Task: estimate the r2SCAN meta-GGA result for ScTi4N5 (R-3m).
Answer: volume of the unit cell (hexagonal axes, Z = 3) 294.0 Å³

Q: What does r2SCAN meta-GGA give for RbNiF4 (I4/mcm, tetragonal)?
A: The unit-cell volume (24 atoms) is 336.7 Å³.

Task: estimate the HSE06 hybrid DFT result for Cu2ThZrN2Se2 (Pmma, orthorhombic).
Answer: volume of the unit cell 273.1 Å³ and number of formula units Z 2

Q: What does r2SCAN meta-GGA give for inverse Heusler Fe2NiSi?
A: The unit cell volume (Z = 4) is 177.9 Å³.

Task: estimate the PET-OMAD-S (machine-learned potential) result for rock-salt LaN (Fm-3m).
Answer: volume of the conventional unit cell 147.8 Å³ and number of atoms in the cell 8

Task: estimate the r²SCAN+rVV10 result for Ac6ZnSi2S14 (P3, trigonal).
Answer: volume of the conventional unit cell 581.7 Å³ and number of formula units Z 1

Task: estimate the r2SCAN meta-GGA result for Zr2CoAu3 (P4mm, tetragonal).
Answer: cell volume 106.6 Å³ and number of formula units Z 1

Task: estimate the r2SCAN meta-GGA result for Fe6Ni5Pt (Cmmm, orthorhombic).
Answer: volume of the unit cell 279.4 Å³ and number of atoms in the cell 24

Q: What does HSE06 hybrid DFT give for CaLa3Rh4Sn8 (Cm)?
A: The unit-cell volume is 741.1 Å³, the number of formula units Z is 2 and the volume per atom is 23.16 Å³.

Q: What does r2SCAN meta-GGA give for MoTc3Al2B4 (Pmm2, orthorhombic)?
A: The unit cell volume is 109.1 Å³ and the number of formula units Z is 1.

Task: estimate the SG4 result for hcp palladium.
Answer: volume of the unit cell (2 atoms) 29.17 Å³

Q: What does HSE06 hybrid DFT give for WAlO4 (C2/m, monoclinic)?
A: The volume of the unit cell (24 atoms) is 236.1 Å³.

Q: What does DFT (PBEsol) give for SiGe (P3m1, trigonal)?
A: The volume of the unit cell is 127.6 Å³, the number of formula units Z is 3 and the volume per atom is 21.26 Å³.

Q: What does r2SCAN meta-GGA give for Ba6Y2Ga4O15 (P2/c, monoclinic)?
A: The cell volume V is 878.0 Å³, the number of atoms in the cell is 54 and the volume per atom is 16.26 Å³.

Task: estimate the HSE06 hybrid DFT result for Be2Ge2P3Sb (C2, monoclinic).
Answer: unit cell volume 304.9 Å³ and number of atoms in the cell 16

Q: What does r2SCAN meta-GGA give for ditungsten nitride (W2N) (P6_3/mmc, hexagonal)?
A: The cell volume V is 72.68 Å³ and the number of atoms in the cell is 6.

Q: What does AM05 give for TlSe-type KInS2?
A: The volume of the unit cell is 412.1 Å³ and the number of atoms in the cell is 16.

Task: estimate the optB86b-vdW result for GaSiS (R-3m, rhombohedral).
Answer: cell volume (hexagonal axes) 389.0 Å³ and number of formula units Z 6

Q: What does DFT (PBE) give for Ba3SrZr4O12 (Pm, monoclinic)?
A: The unit cell volume is 299.3 Å³ and the number of atoms in the cell is 20.

Q: What does r²SCAN+rVV10 give for YGaCl4 (C2/c)?
A: The conventional cell volume (24 atoms) is 683.0 Å³.

Task: estimate the r2SCAN meta-GGA result for half-Heusler ZrCoBi.
Answer: cell volume (Z = 4) 236.5 Å³

Q: What does rev-vdW-DF2 give for BaCd3Te4 (P4/mmm, tetragonal)?
A: The unit cell volume is 265.8 Å³ and the number of formula units Z is 1.

Task: estimate the r2SCAN meta-GGA result for nickel ditelluride (NiTe2) (Pnnm, orthorhombic).
Answer: unit cell volume (Z = 2) 136.6 Å³ and volume per atom 22.77 Å³

Task: estimate the DFT (PBEsol) result for theta-alumina (C2/m, monoclinic).
Answer: unit cell volume 188.4 Å³ and number of atoms in the cell 20